[r2SCAN meta-GGA] Ba₅Eu₈Zn₄O₂₁ (space group I4/m): average atomic basin volume of barium from Bader analysis = 23.6 Å³, average atomic basin volume of europium from Bader analysis = 14.7 Å³, average atomic basin volume of zinc from Bader analysis = 9.6 Å³, average atomic basin volume of oxygen from Bader analysis = 13.8 Å³
[HSE06 hybrid DFT] CdSnP₁₄ (space group Pnma): computed Eg = 2.02 eV